Formula, Space group, System, Method, Remark, Result
monoclinic BiPmBa₂O₆, C2/m, -, r²SCAN, -, formation energy -2.6 eV/atom
trigonal RuFeSrO₆, P3̄1m, -, r²SCAN, doubtful: two programs disagree under PBEsol, largest spin moment on one atom 2.464 μB; energy relative to the P312 order 28.53 meV/atom
triclinic Sn₂Mg₃Sr₃O, P1, -, SevenNet-l3i5 (machine-learned potential), -, transverse speed of sound in a polycrystal 1.859 km/s; elastic Debye temperature 205.1 K
orthorhombic Al₂La₂Si, Cmcm, -, r²SCAN, -, "electrons per atom (filled shells, Si 3p) 3.0; band centre from the Fermi level (filled shells, Si 3p) -2.23 eV"
monoclinic SnBa₂Te₃, C2/c, hole-type charge carriers, HSE06+SOC, -, highest power factor over relaxation time (300 K) 19 ×10¹⁰ W/(m K² s); highest power factor over relaxation time (600 K) 24 ×10¹⁰ W/(m K² s); highest power factor over relaxation time (900 K) 23 ×10¹⁰ W/(m K² s)
trigonal Ta₄Ca₅O₁₅, P3̄m1, electron carriers, HSE06+SOC, -, Seebeck coefficient at 600 K (doping 1e+18 per cm³) -659 μV/K; Seebeck coefficient at 600 K (doping 1e+19 per cm³) -462 μV/K; Seebeck coefficient at 600 K (doping 1e+20 per cm³) -276 μV/K; Seebeck coefficient at 600 K (doping 1e+21 per cm³) -124 μV/K
LuNi5Sn, Pnma, -, r2SCAN+rVV10, -, elongation of the equilibrium shape 1.02; flatness of the equilibrium shape 1.05; share of the equilibrium shape on its main form of face 19.7 %; mean surface energy of the equilibrium shape 2.10 J/m²; formation energy of a 5 nm particle -0.127 eV per atom; sphericity of the equilibrium shape 0.97
antiferroelectric KCN, -, -, AM05, "in the model cell's axes, which needn't be the real crystal's", elastic constant C11 24.2 GPa; elastic constant C12 4.0 GPa; elastic constant C13 14.5 GPa; elastic constant C33 35.2 GPa; elastic constant C44 1.3 GPa; elastic constant C66 4.8 GPa
tetragonal Mo₂NbHf, P4/mmm, -, r²SCAN, -, states at Fermi level with spin-orbit coupling 1.11 per eV per atom
monoclinic BaZnSe₂O₆, P2₁/c, T/K = 300, r²SCAN, -, lattice thermal conductivity within one 100 nm grain (a) 0.78 W/(m K); lattice thermal conductivity within one 100 nm grain (b) 0.47 W/(m K); lattice thermal conductivity within one 100 nm grain (c) 0.70 W/(m K)
monoclinic V₃MgO₄F₄, Pm, -, HSE, -, sizes of the largest moments within atomic spheres (V) 1.46 μB
YAs, P63/mmc, (10-10) surface, r²SCAN, -, surface energy 0.9 J/m2
monoclinic ordered BeGeAs₁.₅P₀.₅, C2, antimony at the germanium position (Sb_{Ge}), r2SCAN with HSE06 band edges, -, transition level above valence band (+1/0) 1.14 eV; transition level below conduction band (+1/0) 0.19 eV
orthorhombic PbCdK₂, Cmcm, -, r2SCAN shifted to the HSE06 gap, -, calculated onset above band gap 0.25 eV; onset of direct absorption at 10 per μm 1.34 eV; direct absorption at 589 nm 78 per μm; efficiency of an ideal solar cell 0.5 μm thick by direct absorption 1.7 %
HfSi (001) on hexagonal CdS (112̄0), -, -, r2SCAN+rVV10, -, shortest distance across 2.38 Å; interface dipole -0.89 eV
cubic MoLiNa₂F₆, Fm3̄m, -, HISS, -, lowest optical phonon at the zone centre (negative if imaginary) -134.6 cm⁻¹
"Si–O glass (91 at.% Si and 9 at.% O, density 2.335 g/cm³)", -, -, r2SCAN+rVV10, a learned potential made the glass; this method failed its lab check; its conductivities tend to be low, Allen-Feldman thermal conductivity (100 K) 0.453 W/(m K); Allen-Feldman thermal conductivity (150 K) 0.596 W/(m K); Allen-Feldman thermal conductivity (200 K) 0.676 W/(m K); Allen-Feldman thermal conductivity (250 K) 0.723 W/(m K); Allen-Feldman thermal conductivity (400 K) 0.785 W/(m K); Allen-Feldman thermal conductivity (500 K) 0.801 W/(m K)
tetragonal CoPtHf₄, P4/mmm, -, rMS-RPBEl, -, net magnetic moment 0.1 μB/atom
monoclinic MgSr₅O₆, C2/m, -, GGA-PBEsol, -, lowest optical phonon at the zone centre (negative if imaginary) -71.19 cm⁻¹; mean electronic relative permittivity 3.883; long-wavelength refractive index (mean over directions) 1.970
crystalline Ir₃Al/a-HfSiO₄, -, -, r2SCAN with HSE06 band edges, a learned potential made the glass; doubtful, hole barrier 3.897 eV
La3Zn2Ga, P4/mmm, -, r²SCAN, -, colour CIELAB (L*) 83; colour CIELAB (a*) -3; colour CIELAB (b*) -1; colour CIELAB (C*) 3
P-3m1 SnS2(0001) on P-3m1 ZrSe2(0001), -, -, r2SCAN+rVV10, -, work of separation 0.296 J/m²; shortest distance across 3.75 Å; interface dipole -0.00185 eV
KGdTe4, P4/nbm, -, r2SCAN+rVV10, -, largest spin moment within a sphere 7.07 μB
orthorhombic Na₂SeO₄, Cmcm, -0.75% strain applied along the [010] axis, DFT-LDA, -, hole mass (harmonic mean over directions) 3.008 m_e